Au2Co2Zr7 (#44); r²SCAN; unscreened Drude plasma energy: 2.46 eV; lowest of the three principal unscreened plasma energies: 1.51 eV; lowest volume plasmon energy Ep: 14.89 eV; quasi-static Q_LSPR (−ε1/ε2) at 633 nm: 0.14; solar absorptivity of the opaque material: 40 %; daylight transmission at 10 nm thickness: 23 %
GaPt2La (#62); r²SCAN; unscreened Drude plasma energy: 3.34 eV; lowest of the three principal unscreened plasma energies: 3.03 eV; lowest volume plasmon energy Ep: 12.20 eV; quasi-static Q_LSPR (−ε1/ε2) at 633 nm: 0.03; solar absorptivity of the opaque material: 43 %; daylight transmission at 10 nm thickness: 23 %